Computed values

| Crystal | Space group | System | Method | Work function [eV] |
|---|---|---|---|---|
| Sc-Au-Zn-Al compound Sc₂Au₄ZnAl | P3̄m1 | (101̄3) surface | r2SCAN | 4.1 |
| Ba-Pt-In compound BaPt₂In | P6₃/mmc | (101̄0) surface, d_slab = 12.0 Å | r2SCAN | 3.5 |
| Sr-Mg-Zn compound Sr₂MgZn | Fm3̄m | (1 1 0) surface, d_slab = 5.6 Å | r2SCAN | 2.8 |
| Ti5MoC6 | C2/m | (010) surface, 13.7 Å film | WC | 3.2 |
| MgIn2Sn | P4mm | (101) surface, ending in In over Sn | r2SCAN | 4.0 |
| cerium nickel boride Ce₂Ni₅B₄ | C2/m | (1 1 0) surface, B-terminated, with Ni beneath | r2SCAN | 3.2 |
| NpH2 | Fm-3m | (110) surface, ending in half a plane of NpH2 over NpH2 | r2SCAN | 2.1 |
| HfZr5N3 | Cmmm | (010) surface, ending in Zr over Zr2N2 and Hf | r2SCAN | 3.3 |